G₀W₀@r2SCAN gives Cs4MgCd5Te2S6 (space group P21, monoclinic) (start: r²SCAN) a smallest direct quasiparticle gap from G0W0 on top of r2SCAN of 3.57 eV and a difference between the direct and fundamental band gaps (G0W0 from r2SCAN) of 0.00 eV.